Simulation summary

| Crystal | Space group | Theory | Unit cell volume [Å³] | Number of atoms in the cell | Volume per atom [Å³] |
|---|---|---|---|---|---|
| cubic BiTlCs$_{2}$F$_{6}$ | Fm$\bar{3}$m | r²SCAN+rVV10 | 914.8 | 40 | 22.87 |